When a neutral vacancy on the niobium sublattice in Heusler Ru2NbAl (Nb-rich growth conditions) is calculated with r²SCAN (remark: ends as Ru on Nb's site beside a vacancy of Ru), the unrelaxed defect formation energy is 5.61 eV.
When cesium magnesium tin selenide (Cs2MgSn3Se8) (space group P2_12_12_1) is calculated with revPBE (remark: it relaxed far from the starting structure), the ΔE_f is -0.8 eV per atom.
When Mg2Zr3NiIr2Al (space group Amm2) is calculated with r²SCAN, the Zr 4d partial density of states at the Fermi level per eV per Zr atom is 0.96, the Ni 3d partial density of states at the Fermi level per eV per Ni atom is 0.43, the Ir 5d partial density of states at the Fermi level per eV per Ir atom is 0.38 and the Al 3p partial density of states at the Fermi level per eV per Al atom is 0.54.
When intermetallic Cu2Al3 (space group P-3m1) (ε_[1-100] = +2.4%, uniaxial) is calculated with vdW-DF-cx, the mean atomic volume is 15 Å³ per atom.
We ran r2SCAN+U on magnesium nickel oxide (MgNi4O8) (space group Imm2) and found that its maximum local magnetic moment is 0.99 μB, its μ_0M_s is 0.18 T and its magnetic energy difference ΔE = E_other − E_FM (lowest-energy other order) is 4 meV per magnetic atom.
When aluminum phosphide (AlP3) (space group R-3m) is calculated with r²SCAN, the ΔE_f is -0.2 eV per atom.
When Tl2ScP2S7 (space group C2) is calculated with r2SCAN+rVV10, the principal component of the electric field gradient at the scandium site is -2.40 ×10²¹ V/m², the EFG asymmetry parameter η at the Sc site is 0.42, the modulus of the scandium nuclear quadrupole coupling e²Qq/h is 12.8 MHz and the highest NQR transition frequency for Sc is 2.69 MHz.
We ran r²SCAN on CuAgB2S2Se2 (space group C2) (+0.8% biaxial strain in the (010) plane) and found that its unit cell dimension a is 7.635 Å, its cell length b is 9.061 Å, its unit-cell edge length c is 5.267 Å, its mass density is 5.183 g/cm3, its mean nearest-neighbour distance is 2.105 Å and its d_min(B–first shell) is 1.935 Å.
When the (21-31) surface of Li2BeF4 (space group R-3) (ending in Li over Li and 3 F, from the bulk band edges) is calculated with r²SCAN, the E_vac − E_CBM is 0.6 eV.
When Sc7As2Te2 (space group Imm2) is calculated with r²SCAN, the principal component of the electric field gradient at the arsenic site is -7.26 ×10²¹ V/m², the EFG asymmetry parameter η at the As site is 0.60, the modulus of the arsenic nuclear quadrupole coupling e²Qq/h is 54.6 MHz and the highest NQR transition frequency for As is 28.9 MHz.
We ran r2SCAN + spin-orbit coupling on Sn3TeSeS (space group P2_1/m) (remark: The undoped crystal's own electrons and holes change the coefficient by 10 μV/K or more up to 10¹⁹ per cm³ at 600 K and up to 10¹⁹ at 900 K, and the second set's often at heavier doping and lower temperature too. Those values, of which some even have their sign reversed, hang on the gap, and on giving electrons and holes the same relaxation time. r2SCAN usually makes a gap too narrow. HSE06 gives these bands a gap of 0.54 eV) and found that its S_undoped(300 K) with DOS scattering is -461 μV/K, its S_undoped(600 K) with DOS scattering is -307 μV/K and its S_undoped(900 K) with DOS scattering is -230 μV/K.
When sodium zinc ruthenium oxide (Na3Zn2RuO6) (space group C2/m) is calculated with r²SCAN, the convex hull distance ΔE_hull is 18 meV per atom, the atomization energy per atom is 4.05 eV per atom and the mass density is 5.09 g/cm3.
When perovskite NdScO3 is calculated with MS2, the incompressibility is 174 GPa.
When NaInO2 (space group R-3m) (at 300 K) is calculated with r²SCAN, the median phonon group velocity (heat-carrying modes, minimum-κ direction) is 2.5 km s⁻¹ and the median phonon scattering time for heat-carrying modes in the direction of poorest heat conduction is 19 ps.
We ran r2SCAN+rVV10 with HSE06 band edges on the 2D heterostructure LaOI/GeI2 and found that its conduction band offset E_c(LaOI) − E_c(GeI2) is 1.10 eV.
When RbPb2MoF8 (space group P2/m) is calculated with r2SCAN+U, the magnetic moment per atom is 0.0 μB per atom.